When Lu2NiGa [P4/mmm] is calculated with SevenNet-0 (machine-learned potential), the unit cell volume is 78.51 Å³, the number of formula units Z is 1 and the volume per atom is 19.63 Å³.

We ran vdW-DF3-opt1 on Ta10ZrV [C2/m] and found that its conventional cell volume (Z = 2) is 422.4 Å³.

When NaB3S5 [P1] is calculated with r2SCAN+rVV10, the unit cell volume is 167.3 Å³, the number of formula units Z is 1 and the volume per atom is 18.59 Å³.

When InSn2Te3 [P-3m1] is calculated with optB86b-vdW, the conventional cell volume (Z = 1) is 188.6 Å³ and the volume per atom is 31.43 Å³.

We ran PET-MAD-S 1.6 (machine-learned potential) on SrCaN4 [C2] and found that its unit cell volume is 170.7 Å³ and its number of formula units Z is 2.

We ran DFT-r2SCAN on ZrTaNb2Co2 [Fmm2] and found that its unit cell volume (Z = 4) is 383.0 Å³.

When Ca3GeSe3S [I-4] is calculated with r2SCAN+rVV10, the volume of the conventional unit cell (Z = 8) is 1596 Å³ and the volume per atom is 24.94 Å³.

When Zr4Ti2MoBi [Amm2] is calculated with DFT-HSE06, the volume of the conventional unit cell (16 atoms) is 331.1 Å³.